Calculated properties

orthorhombic Cd2SSe (Pmn2_1) by PET-MAD-S 1.6 (machine-learned potential) => unit cell volume 216.2 Å³, number of atoms in the cell 8, volume per atom 27.02 Å³
NaCl-type CaTe by DFT-PBEsol => unit cell volume (8 atoms) 250.0 Å³
tetragonal Bi2Ca2CsRb (P4mm) by DFT (r2SCAN) => unit cell volume (6 atoms) 266.5 Å³
Ag5Au3Al6 (Amm2) by DFT-PBEsol => unit cell volume 451.8 Å³, number of formula units Z 2
rhombohedral MnNi (R-3m) by MACE-MPA-0 (machine-learned potential) => unit cell volume (hexagonal axes, Z = 3) 68.50 Å³
orthorhombic HfSe3 (Cmcm) by rev-vdW-DF2 => unit cell volume 379.7 Å³, number of atoms in the cell 16
rhombohedral CdS2Se2Zn3 (R3m) by Stillinger-Weber (force field) => unit cell volume (hexagonal axes) 539.2 Å³, number of formula units Z 3
monoclinic KSe4SnV (Pm) by r2SCAN+rVV10 => unit cell volume 195.0 Å³, number of formula units Z 1
tetragonal Ir2O7Sr3 (I4/mmm) by MACE-MPA-0 (machine-learned potential) => unit cell volume (Z = 2) 328.3 Å³, volume per atom 13.68 Å³
trigonal MoNb2Te4 (P-3) by r2SCAN+rVV10 => unit cell volume (Z = 6) 1068 Å³
tetragonal AsCoCu (P4/nmm) by MACE-MPA-0 (machine-learned potential) => unit cell volume (Z = 2) 81.14 Å³
FrTlInCl3 (Cmmm) by r2SCAN+SOC => unit cell volume (24 atoms) 904.0 Å³
MgNiO2 (R-3m) by rigid-ion Morse (force field) => unit cell volume (hexagonal axes, 12 atoms) 112.3 Å³
orthorhombic Bi2FeMn3Ni (Ima2) by DFT (r2SCAN) => unit cell volume (Z = 4) 523.0 Å³
orthorhombic MoTaTiW (Cmm2) by r2SCAN+SOC => unit cell volume 130.8 Å³, number of formula units Z 2
cubic Xe (Pm-3n) by rVV10 => unit cell volume (8 atoms) 461.2 Å³